Computed values

| formula | space group | functional | remark | result |
|---|---|---|---|---|
| Mn5Ir | Cmmm | SCAN | the magnetic order is undecided | magnetic moment 2.86 μB per formula unit |
| CuIr4B2 | Immm, No. 71 | r2SCAN | - | magnetic moment 0.00 μB per formula unit |
| FeCeSiH | P4/nmm, No. 129 | r2SCAN | - | magnetic moment per formula unit 0.00 μB |
| BaCuTeF | P4/nmm | r2SCAN+rVV10 | - | magnetic moment per formula unit 0.00 μB |